Simulation summary

When trigonal In2NP in P-3m1 is calculated with DFT (PBEsol), the volume of the conventional unit cell is 65.62 Å³ and the number of formula units Z is 1.

When Y2Au2Ga in Cmmm is calculated with HSE06 hybrid DFT, the unit-cell volume (Z = 2) is 223.2 Å³.

When monoclinic Cs2ZrCl4Br2 in C2/m is calculated with MACE-MPA-0 (machine-learned potential), the volume of the unit cell is 648.4 Å³, the number of atoms in the cell is 18 and the volume per atom is 36.02 Å³.

We ran PET-OMAD-S (machine-learned potential) on La2Rh2In in P4/mbm and found that its unit-cell volume (Z = 2) is 226.8 Å³.

We ran DFT (PBEsol) on BaMg2P2 in P-3m1 and found that its unit cell volume (5 atoms) is 122.5 Å³.

When tetragonal RuZr3N4 in I4/mmm is calculated with DFT (PBEsol), the cell volume (Z = 2) is 181.1 Å³.

When AlSeF7 in P3 is calculated with r2SCAN meta-GGA, the cell volume (9 atoms) is 142.4 Å³.

We ran r2SCAN meta-GGA on cubic TaGe in F-43m and found that its unit cell volume (Z = 4) is 196.7 Å³.

We ran MACE-MPA-0 (machine-learned potential) on SrPdAgAsSb in P4/nmm and found that its unit cell volume is 238.2 Å³ and its number of formula units Z is 2.

When L21 TaNi2Al is calculated with DFT (PBEsol), the cell volume is 207.5 Å³, the number of atoms in the cell is 16 and the volume per atom is 12.97 Å³.

When trigonal MgZr2Cu3 in P-3m1 is calculated with r2SCAN meta-GGA, the conventional cell volume (12 atoms) is 198.2 Å³ and the volume per atom is 16.52 Å³.

We ran DFT (PBEsol) on TiRhCoAl in P4mm and found that its unit cell volume (Z = 1) is 51.76 Å³.